* rutile VO2 in P42/mnm: LDA magnetic moment 0.96 μB per formula unit
* Li3SrGeN2 in P21/m: PBEsol magnetic moment 0.00 μB/formula unit
* Pd5SrSi in No. 123: r2SCAN net magnetic moment per formula unit 0.00 μB
* Cu2Ag2EuNaGe4 in No. 21: r2SCAN (remark: another spin order may be lower) net magnetic moment per formula unit 6.75 μB
* Rb2SBr6 in No. 225: r²SCAN+rVV10 magnetic moment per formula unit 0.00 μB
* monoclinic V2O3: r²SCAN+U magnetic moment 0.00 μB/formula unit
* IrMoHf2 in No. 225: r2SCAN (remark: the magnetic order is undecided) magnetic moment 0.2 μB/formula unit
* Ta2Ge in No. 140: r2SCAN total spin moment per formula unit 0.00 μB
* Mn2CaAs2 in No. 164: HSE06 (remark: not the ground state) magnetic moment per formula unit 10.00 μB
* RhMg16Sr7P16 in No. 8: PBEsol (remark: the magnetic order is undecided) net magnetic moment 0.66 μB/formula unit
* Sc3Ni3Al in Cmcm: r2SCAN total spin moment per formula unit 0.00 μB
* Mg2Li2S3 in No. 44: HSE06+D3 net moment 0.00 μB/formula unit
* Fe7PdPt4 in No. 2: PBEsol (remark: another spin order may be lower) net magnetic moment 21.01 μB per formula unit
* delafossite CuFeO2 in R-3m: r²SCAN+rVV10 magnetic moment 0.00 μB/formula unit
* Ti2Gd2O7 in No. 12: r2SCAN (remark: other calculations of this phase find no net moment) total spin moment 14.00 μB per formula unit
* Ba2HgSe2 in P42/mcm: r²SCAN+rVV10 total spin moment per formula unit 0.00 μB